Crystal; Symmetry; Theory; Result
InGa₄AsPSb₃; P1, triclinic; MACE-MPA-0 (machine-learned potential); "conventional cell volume 276.1 Å³; number of formula units Z 1; volume per atom 27.61 Å³"
Ca-Pd-Sn compound Ca₂Pd₃Sn₅; Cmc2₁, orthorhombic; r²SCAN; "unit cell volume 889.2 Å³; number of formula units Z 4"
Y₃Ir₂Si (yttrium iridium silicide); Pnma, orthorhombic; r²SCAN; "unit cell volume 538.8 Å³; number of formula units Z 4; volume per atom 22.45 Å³"
In₄AlSb₄As; I4̄m2, tetragonal; r²SCAN; unit-cell volume (20 atoms) 652.5 Å³
Ta-Pt-Sn compound Ta₆PtSn; Pm3̄, cubic; r²SCAN; cell volume V (Z = 1) 143.0 Å³
Cu-Cd-Pb-Bi compound Cu₄Cd₃PbBi₄; P4̄3m, cubic; GGA-PBEsol; "unit cell volume (Z = 1) 273.8 Å³; volume per atom 22.82 Å³"
V-Ni-Rh compound VNi₂Rh₆; C2/m, monoclinic; r²SCAN; "unit cell volume 233.6 Å³; number of formula units Z 2"
La-Cu-In compound La₂Cu₂In; Immm, orthorhombic; HSE12s; "cell volume 245.9 Å³; number of atoms in the cell 10; volume per atom 24.59 Å³"
spinel CdAl₂O₄; Fd3̄m, cubic; HSE; "conventional cell volume (56 atoms) 585.8 Å³; volume per atom 10.46 Å³"
Ta-Mo compound Ta₃Mo₅; Imm2, orthorhombic; MACE-MPA-0 (machine-learned potential); unit cell volume (16 atoms) 264.7 Å³
Sn2Si3GeN8; Pm; GGA-PBEsol; "volume of the conventional unit cell (14 atoms) 174.1 Å³; volume per atom 12.43 Å³"
ordered Cs₀.₇₅Li₀.₂₅Pb; Pmn2₁, orthorhombic; r²SCAN; cell volume (16 atoms) 794.2 Å³